Calculated properties

## Ba2Ag3ZnGa4 [P-4m2]
DFT-r2SCAN results
unscreened free-carrier plasma energy ħω_p: 4.38 eV
minimum Drude plasma frequency over polarization directions: 3.06 eV
lowest plasmon energy: 10.80 eV
−Re(ε)/Im(ε) at a wavelength of 633 nm: 0.63
solar absorptivity of the opaque material: 34 %
visible light transmission (VLT) through a 10 nm film: 31 %

## Ga<sub>4</sub>AlBN<sub>4</sub>Bi<sub>2</sub> [Cm]
r2SCAN+SOC results
enthalpy of formation: -0.01 eV per atom

## AlAu<sub>11</sub>La [C2/m]
Meep, on r2SCAN results
WGP extinction ratio at λ = 365 nm: 22.2 dB
transmittance of the wire-grid polarizer at 365 nm: 65 %

## NbW<sub>3</sub>C<sub>4</sub> [Amm2]
DFT-HSE06 results
volume per atom: 10.5 Å³ per atom

## TaAlPb<sub>2</sub>O<sub>6</sub> [Fm-3m]
DFT-HSE06 results
volume per atom: 12.0 Å³ per atom

## LiCdCl3 [Pm-3m]
DFT-PBEsol results
bulk modulus B<sub>0</sub>: 36 GPa

## SrSb2O6 [P63/mcm]
DFT-r2SCAN results
ε<sub>∞</sub>: 3.22
phonon contribution to the static permittivity: 5.16
optical index n: 1.79
Δn: 0.162
R (below E<sub>g</sub>): 0.081
α<sub>el</sub>: 13.3 Å³ per formula unit

## Pd<sub>12</sub>FeZr<sub>3</sub> [P4/mmm]
DFT-r2SCAN results
enthalpy of formation: -0.68 eV per atom

## Ga4NPAs2 [Amm2]
PET-MAD-S 1.6 (machine-learned potential) results
softest optical mode frequency at q = 0 (negative if unstable): 68.63 1/cm

## Au<sub>2</sub>Pt<sub>4</sub>Pd<sub>3</sub> [P3m1]
DFT-r2SCAN results
volume per atom: 15.8 Å³ per atom

## Ba3Ga5 [Cmcm]
DFT-r2SCAN results
mean Bader charge on barium atoms: 1.13 e
mean Bader charge on gallium atoms: -0.68 e

## Hg<sub>2</sub>BaBr<sub>6</sub> [C2/c]
r2SCAN+rVV10 results
enthalpy of formation: -1.15 eV per atom

## ZrCa<sub>4</sub>N<sub>4</sub> [P-1]
DFT-r2SCAN results
enthalpy of formation: -1.32 eV per atom

## C<sub>13</sub>H<sub>4</sub>BF<sub>10</sub>NO<sub>2</sub>S [P-1]
r2SCAN+rVV10 results
size of the N NMR quadrupolar coupling C<sub>Q</sub>: 2.76 MHz
highest NQR transition frequency for N: 2.71 MHz
electric field gradient V<sub>zz</sub> at S: 5.88 ×10²¹ V/m²
S quadrupolar asymmetry parameter η<sub>Q</sub>: 0.32
size of the S NMR quadrupolar coupling C<sub>Q</sub>: 9.87 MHz
highest NQR transition frequency for S: 5.02 MHz

## Sc3Pd2Ga [P4/mmm]
DFT-r2SCAN results
dip position in the reflection spectrum: 420 nm
reflectance at the local minimum of the reflection spectrum: 31 %

## InPdLa [P-62m]
DFT-r2SCAN results
average linear thermal expansivity at T = 300 K: 14.4 10⁻⁶/K
mean coefficient of linear thermal expansion from 300 to 1000 K: 14.7 10⁻⁶/K
full-QHA average linear expansion coefficient α at 300 K: 15.5 10⁻⁶/K
electronic thermal expansion coefficient α<sub>el</sub>: 0.1 10⁻⁶/K
Grüneisen parameter γ at 300 K: 2.00
thermal pressure slope α<sub>V</sub>·K<sub>T</sub> at 300 K: 3.4 MPa/K

## BaCu2SnSe4 [Ama2]
r2SCAN + spin-orbit coupling results
remark: The undoped crystal's own electrons and holes change the coefficient by 10 μV/K or more up to 10¹⁹ per cm³ at 900 K, and the second set's often at heavier doping and lower temperature too. Those values, of which some even have their sign reversed, hang on the gap, and on giving electrons and holes the same relaxation time. r2SCAN usually makes a gap too narrow
600 K thermoelectric power (TEP) without doping: -488 μV/K
900 K thermoelectric power (TEP) without doping: -306 μV/K

## Au2HfTe3 [C2/m], electrons
HSE06 + spin-orbit coupling results
(S²σ/τ)_max at T = 300 K: 21 ×10¹⁰ W/(m K² s)
(S²σ/τ)_max at T = 600 K: 44 ×10¹⁰ W/(m K² s)
(S²σ/τ)_max at T = 900 K: 57 ×10¹⁰ W/(m K² s)

## SbSeS<sub>5</sub> [P1], free carriers (electrons)
HSE06 + spin-orbit coupling results
(S²σ/τ)_max at T = 300 K: 8.4 ×10¹⁰ W/(m K² s)
(S²σ/τ)_max at T = 600 K: 14 ×10¹⁰ W/(m K² s)
(S²σ/τ)_max at T = 900 K: 17 ×10¹⁰ W/(m K² s)

## AlGaMgSeS<sub>2</sub>Te [P1], +1.6% biaxial strain in the (001) plane, other dimensions held
DFT (LDA) results
ΔE vs. the undeformed cell: 3.501 meV per atom
mean in-plane stress σ<sub>∥</sub> (positive = tensile): 1.371 GPa

## In<sub>5</sub>Cu<sub>2</sub>Zr<sub>4</sub> [P2/m]
DFT-r2SCAN results
reflectivity for light of wavelength 450 nm: 50 %
reflectivity for light of wavelength 550 nm: 54 %
reflectivity for light of wavelength 633 nm: 55 %
reflectivity for light of wavelength 650 nm: 56 %

## CrB-type ScSi [Cmcm], at 7.5 GPa
DFT-HSE06 results
softest optical mode frequency at q = 0 (negative if unstable): 206.3 1/cm

## Pd<sub>4</sub>Ni [R-3m]
DFT-r2SCAN results
⟨V<sub>Bader</sub>⟩(Ni): 11.1 Å3
⟨V<sub>Bader</sub>⟩(Pd): 15.0 Å3

## C-type Sc<sub>2</sub>O<sub>3</sub>, O monovacancy adjacent to substitutional Zr on the Sc site
DFT-r2SCAN results
remark: at or just beyond a band edge in HSE06
(−2/−3) thermodynamic transition level above the valence band edge: 5.08 eV

## Pt<sub>6</sub>PdFe<sub>3</sub> [P2<sub>1</sub>/m]
DFT-r2SCAN results
⟨V<sub>Bader</sub>⟩(Fe): 9.8 Å3
⟨V<sub>Bader</sub>⟩(Pd): 14.2 Å3
⟨V<sub>Bader</sub>⟩(Pt): 16.9 Å3

## BaGe<sub>2</sub>O<sub>5</sub> [C2/c]
r2SCANh results
magnetic moment: 0.00 Bohr magnetons per atom

## Ca2PbUS6 [R3]
r2SCAN+rVV10 results
mean Bader charge on calcium atoms: 1.53 e
mean Bader charge on lead atoms: 1.13 e
mean Bader charge on uranium atoms: 2.20 e
mean Bader charge on sulfur atoms: -1.07 e

## LiCaSb [Pnma], (001) surface, 8.2 Å film
DFT (LDA) results
surface energy γ: 0.87 J/m^2

## CrPd12Sb3 [P4/mmm]
DFT-r2SCAN results
Fermi-level density of states: 0.30 per eV per atom

## Ti<sub>3</sub>MnCu<sub>2</sub>Se<sub>8</sub> [R-3m]
DFT-r2SCAN results
electric field gradient V<sub>zz</sub> at Cu: 0.38 ×10²¹ V/m²
Cu quadrupolar asymmetry parameter η<sub>Q</sub>: 0.00
size of the Cu NMR quadrupolar coupling C<sub>Q</sub>: 2.00 MHz
highest NQR transition frequency for Cu: 0.999 MHz
electric field gradient V<sub>zz</sub> at Mn: -0.12 ×10²¹ V/m²
Mn quadrupolar asymmetry parameter η<sub>Q</sub>: 0.00

## CrAg<sub>6</sub>F<sub>12</sub> [R-3]
DFT-r2SCAN results
mean vibrational wavenumber of the Ag sublattice: 107 1/cm
mean vibrational wavenumber of the Cr sublattice: 344 1/cm
mean vibrational wavenumber of the F sublattice: 235 1/cm

## V<sub>12</sub>O<sub>29</sub> [C2/m]
r2SCAN+U results
volumetric mass density: 3.70 g/cm^3
signed distance to the hull of all other phases (positive above): 27 meV per atom
electronic density of states at the Fermi level N(E<sub>F</sub>): 0.06 per eV per atom